Compound & Symmetry & Functional & Result \\
\hline
cubic CuZnCr$_{4}$Te$_{8}$ (copper zinc chromium telluride) & #216 & r2SCAN+rVV10 & total DOS at the Fermi energy calculated with SOC 0.21 per eV per atom \\
orthorhombic K$_{2}$TeCl$_{5}$ & #63 & r2SCAN+rVV10 & total DOS at the Fermi energy calculated with SOC 0.08 per eV per atom \\
tetragonal ThFe$_{4}$Al$_{8}$ intermetallic & #139 & DFT (r2SCAN) & total DOS at the Fermi energy calculated with SOC 0.50 per eV per atom \\
CrSnSe2 & R-3m & DFT (r2SCAN) & total DOS at the Fermi energy calculated with SOC 0.29 per eV per atom \\
rock-salt ytterbium(II) sulfide & - & DFT (r2SCAN) & total DOS at the Fermi energy calculated with SOC 1.00 per eV per atom \\
orthorhombic La$_{2}$Rh$_{2}$PtSi$_{3}$ (lanthanum rhodium platinum silicide) & #38 & DFT (r2SCAN) & total DOS at the Fermi energy calculated with SOC 0.41 per eV per atom; cohesive energy with SOC 5.85 eV atom⁻¹ \\
orthorhombic Ti$_{2}$VSn intermetallic & #40 & DFT (r2SCAN) & total DOS at the Fermi energy calculated with SOC 0.74 per eV per atom \\
orthorhombic CrNi$_{5}$Ir$_{2}$ intermetallic & #55 & DFT (r2SCAN) & total DOS at the Fermi energy calculated with SOC 1.10 per eV per atom; cohesive energy with SOC 4.89 eV atom⁻¹ \\
monoclinic Ba$_{2}$UCd$_{2}$As$_{4}$ (barium uranium cadmium arsenide) & #12 & r2SCAN+rVV10 & total DOS at the Fermi energy calculated with SOC 0.24 per eV per atom \\
rhombohedral Bi$_{4}$F$_{15}$ (bismuth fluoride) & #167 & DFT (r2SCAN) & total DOS at the Fermi energy calculated with SOC 0.25 per eV per atom \\
tetragonal Rb$_{2}$KAcF$_{8}$ (rubidium potassium actinium fluoride) & #119 & DFT (r2SCAN) & total DOS at the Fermi energy calculated with SOC 0.31 per eV per atom \\
tetragonal La$_{2}$NbIr$_{4}$Ge$_{3}$ (lanthanum niobium iridium germanide) & #115 & DFT (r2SCAN) & total DOS at the Fermi energy calculated with SOC 0.64 per eV per atom \\